Calculated properties

[r²SCAN+rVV10] KLiBeO2 (Pbcm): cell volume = 260.6 Å³, number of formula units Z = 4
[HISS] AuAg4Zn4 (I4/mmm): cell volume = 291.2 Å³, number of formula units Z = 2
[PBEsol] strontium zinc silicide SrZnSi (P63/mmc): cell volume = 138.7 Å³, number of formula units Z = 2, volume per atom = 23.11 Å³
[LDA] CSe2 (Cmce) (remark: doubtful: it relaxed to a cell whose proportions differ from the given one's by over 8%): cell volume = 294.5 Å³, number of formula units Z = 4, volume per atom = 24.55 Å³